First-principles data

ZnPtNb [Immm]
functional: r²SCAN
compression modulus: 202 GPa

Sc2ZrZn [P4/mmm]
functional: BLYP
remark: doubtful: it includes the strain energy of another functional's geometry
formation enthalpy: -0.21 eV atom⁻¹

RbNiNp2S4 [Cmcm]
functional: r²SCAN
magnetization: 0.43 T
DOS spin polarization at EF: 100 %

CuTb₂RbS₄ [Cmcm]
functional: r²SCAN
energy separation between the two highest valence bands: 0.03 eV

La2CeAlBr3 [P4/mmm]
functional: r2SCAN+rVV10
net magnetic moment μ: 0.00 Bohr magnetons per atom

Cu₂UO₁₀P₂ [C2/m], neutral V_O, 4i site at (0.09, 0, 0.84), O-rich conditions
functional: r²SCAN
defect formation energy (no ionic relaxation): 3.61 eV

Sn₂B₂O₅ [P1], free holes
functional: HSE06 with spin–orbit coupling
(S²σ/τ)_max at T = 300 K: 8.9 ×10¹⁰ W/(m K² s)
(S²σ/τ)_max at T = 600 K: 7.6 ×10¹⁰ W/(m K² s)
(S²σ/τ)_max at T = 900 K: 6.5 ×10¹⁰ W/(m K² s)

ordered inverse spinel TiZn₂O₄, F_O, Wyckoff 8d, x = 0.02, y = 0.26, z = 0.25, optimal growth conditions for forming this defect
functional: r2SCAN with HSE06 band edges
remark: further charges may be stable
charge-state +1 formation energy (EF at the VB maximum): -2.92 eV
charge-state 0 formation energy (EF at the VB maximum): 0.62 eV

Cmcm CaAg(010) on Fd-3m LaPt2(111)
functional: r2SCAN+rVV10
shortest interatomic distance across the interface: 2.65 Å
work function difference (film minus the substrate): -1.23 eV

BiY₂Te₂ [P4/nmm]
functional: r2SCAN+rVV10
V/N: 29.8 A^3/atom

CaP₂N₄ [Cc]
functional: r²SCAN
average vibrational frequency of the calcium atoms: 195 cm^-1
average vibrational frequency of the phosphorus atoms: 579 cm^-1
average vibrational frequency of the nitrogen atoms: 638 cm^-1

GdHf4Fe5 [P4/mmm], double counting: fixed, bands: r2scan, kelvin: 600
functional: r2SCAN+DMFT at 600 K with a fixed double counting, paramagnetic
DMFT spectral gap in the paramagnetic state: 0.0 eV
DMFT mass renormalization: 1.30
Sommerfeld coefficient γ per formula unit from DMFT: 12.5 mJ/(mol K²)
largest long-lived local moment along one axis in paramagnetic DMFT: 0.30 Bohr magnetons
largest equal-time local moment ⟨m_z²⟩^(1/2) from dynamical mean-field theory (DMFT): 1.67 Bohr magnetons

CuNpF6 [P-1]
functional: r2SCAN+U
average QTAIM atomic volume of Cu: 8.8 Å^3
average QTAIM atomic volume of Np: 16.8 Å^3
average QTAIM atomic volume of F: 15.5 Å^3

TiAl₃ (112)/RhF₃ (011̄2)
functional: r2SCAN+rVV10
remark: this method failed a lab check: work of separation
work of interfacial separation: 2.39 J m⁻²

TiSnVS₆ [Cm]
functional: PBEsol+DMFT
maximum dynamically screened moment of a d shell in the paramagnetic state: 0.787 Bohr magnetons
largest instantaneous d-shell magnetic moment: 1.872 Bohr magnetons
mass enhancement factor: 1.582

Cu₃Ni₄Ge [Pmma]
functional: r²SCAN
average Ni Bader charge: -0.07 e
average Cu Bader charge: 0.04 e
average Ge Bader charge: 0.15 e